{"compound": "PrH₂", "space_group": "#225", "method": "LAK", "unit cell volume (Z = 4) [Å³]": 178.0}
{"compound": "fcc Ir", "method": "GFN1-xTB (tight binding)", "unit cell volume [Å³]": 61.00, "number of atoms in the cell": 4}
{"compound": "ScMnS₃", "space_group": "#62", "method": "DFT-PBEsol", "unit cell volume (Z = 4) [Å³]": 334.7, "volume per atom [Å³]": 16.73}
{"compound": "Ba2PbZrO6", "space_group": "R32", "method": "DFT-r2SCAN", "unit cell volume (hexagonal axes) [Å³]": 915.0, "number of atoms in the cell": 60}